Calculated properties

| Compound | Symmetry | System | Theory | Remark | Highest zone-center phonon frequency [cm-1] |
|---|---|---|---|---|---|
| CaFeSnF6 | P42nm | - | r²SCAN+U | has imaginary modes; without LO-TO splitting | 467 |
| NaBaZnBi | F-43m | - | MACE-MPA-0 (machine-learned potential) | without LO-TO splitting | 115 |
| WCu3 | Pm-3m | - | r²SCAN | without LO-TO splitting | 196 |
| HgCd₂S₂Se | R3m, rhombohedral | same cell size and shape as HgMg₂S₂Se | HSE | without LO-TO splitting | 312 |
| NiAs-type NbS | P6₃/mmc, hexagonal | - | MACE-MPA-0 (machine-learned potential) | without LO-TO splitting | 382 |
| Be3ZnSeTe3 | Pm | +2% biaxial strain in the (100) plane | r²SCAN | without LO-TO splitting | 503 |
| VTaGe₄ | C2/m, monoclinic | under 5 GPa pressure | r²SCAN | without LO-TO splitting | 267 |
| HgCd3S3Se | R3m | - | BEEF-vdW | without LO-TO splitting | 272 |
| K₄BeAs₂ | R3̄m, rhombohedral | - | r²SCAN+rVV10 | without LO-TO splitting | 796 |
| BaCuInF₇ | C2/c, monoclinic | - | r²SCAN | without LO-TO splitting | 520 |
| ordered Mg₀.₂Zn₀.₈Te | I4̄m2, tetragonal | - | PBE0-1/3+SOC | without LO-TO splitting | 300 |
| YZn₂Ga₂ | I4/mmm, tetragonal | under 3 GPa pressure | GGA-PBEsol | without LO-TO splitting | 279 |